Calculated properties

[DFT-r2SCAN] Cu2CdTiS4 (Pc, #7): bulk modulus K = 77 GPa
[PET-MAD-S 1.6 (machine-learned potential)] Cd2LaPt (Cmcm): bulk modulus K = 71 GPa
[DFT-r2SCAN] Y3Al2Ge2 (Immm): bulk modulus K = 80 GPa
[DFT-r2SCAN] TiCr2Ni9 (P4/mmm, #123): bulk modulus K = 201 GPa